Simulation summary

1. Ba2LaRuS6 (space group Fm-3m): r²SCAN+D3(BJ)-ATM (remark: not the ground state) total spin moment 2.99 μB per formula unit
2. PtSe (space group P42/mmc): r²SCANh net magnetic moment 0.00 μB per formula unit
3. NaNiAs (space group P4/nmm): DFT-PBEsol net moment 0.00 μB per formula unit
4. Co1 Mo1 Ni1 (space group P3m1): vdW-DF-cx (remark: another spin order may be lower) total magnetic moment per formula unit 0.78 μB